Q: What does rVV10 give for epsilon-InSe [P-6m2]?
A: The unit cell volume (Z = 4) is 245.2 Å³ and the volume per atom is 30.65 Å³.

Task: estimate the hybrid DFT (HSE06) result for Ca2MgSe3 [Immm].
Answer: cell volume V 291.5 Å³, number of formula units Z 2 and volume per atom 24.30 Å³

Task: estimate the DFT (LDA) result for Mo3ReS5Se3 [Pm].
Answer: volume of the unit cell 213.7 Å³ and number of formula units Z 1

Task: estimate the DFT (r2SCAN) result for Hf3B2C2 [R-3m].
Answer: volume of the unit cell (hexagonal axes, Z = 3) 239.4 Å³

Task: estimate the MACE-MPA-0 (machine-learned potential) result for the zinc cadmium mercury oxide ZnCd3Hg2O6 [Cm].
Answer: cell volume V (Z = 2) 359.7 Å³ and volume per atom 14.99 Å³

Q: What does DFT (r2SCAN) give for Pd3CdPbS2 [R-3m]?
A: The volume of the conventional unit cell (hexagonal axes, 21 atoms) is 416.4 Å³.

Task: estimate the DFT (r2SCAN) result for ThNi2B6 [Immm].
Answer: cell volume 168.1 Å³, number of formula units Z 2 and volume per atom 9.340 Å³

Q: What does DFT (r2SCAN) give for TiAuGa [P63/mmc]?
A: The cell volume (6 atoms) is 98.58 Å³.